CsKLi2Te2 (space group P4mm) | PET-OMAD-S+D3(BJ) (machine-learned potential) | conventional cell volume 177.2 Å³ | number of formula units Z 1
Rb2KRhF6 (space group Fm-3m) | MACE-MPA-0 (machine-learned potential) | unit cell volume 744.7 Å³ | number of atoms in the cell 40
Nb2Co2In (space group P4/mbm) | GAM | volume of the conventional unit cell 155.0 Å³ | number of atoms in the cell 10
TbErFe2O6 (space group P1) | PBE+U | unit cell volume (Z = 3) 382.8 Å³ | volume per atom 12.76 Å³
antiperovskite Ti3TlC | PBE | unit cell volume (5 atoms) 77.27 Å³
C6H4ClNO2 (space group P-1) | rVV10 | conventional cell volume (28 atoms) 302.0 Å³ | volume per atom 10.79 Å³
AgScO2 (space group P63/mmc) | r²SCAN+rVV10 | volume of the conventional unit cell 109.1 Å³ | number of atoms in the cell 8
La8As2Sb2SeS3 (space group C2/m) | HSE06 | volume of the unit cell 927.2 Å³ | number of atoms in the cell 32
Fe2VAl (space group Fm-3m) | r2SCAN | volume of the unit cell (Z = 4) 181.0 Å³ | volume per atom 11.31 Å³
Ba2NBr (space group R-3m) | PBE | conventional cell volume (hexagonal axes, Z = 3) 359.6 Å³
La2MnHfO6 (space group P4/mmm) | PBEsol | cell volume V (Z = 1) 125.8 Å³
RhNi3Si2 (space group Pmc21) | PET-OMat-S (machine-learned potential) | cell volume V (Z = 2) 141.3 Å³ | volume per atom 11.78 Å³